Simulation summary

| formula | space group | theory | electronic specific heat coefficient γ [mJ/(mol K²)] |
|---|---|---|---|
| RaPdTl | P-62m | PBEsol with the coupling to phonons | 6.83 |
| La5AcIn2 | P4/mmm | PBEsol with the coupling to phonons | 76.23 |
| BeSi2Tc2 | I4/mmm | PBEsol with the coupling to phonons | 28.32 |
| AlBe2La | R3m | PBEsol with the coupling to phonons | 6.02 |
| AgLi2Pb | F-43m | PBEsol with the coupling to phonons | 3.62 |
| YbCu4Cd | F-43m | PBEsol with the coupling to phonons | 12.80 |
| AlB2-type B2Lu | - | PBEsol with the coupling to phonons | 2.89 |
| Ge2LiP2 | R-3m | PBEsol with the coupling to phonons | 4.51 |